Calculated properties

| Crystal | Space group | Functional | Conventional cell volume (Z = 4) [Å³] |
|---|---|---|---|
| strontium lanthanum vanadium oxide SrLaVO4 | Cmmm | PBEsol | 366.4 |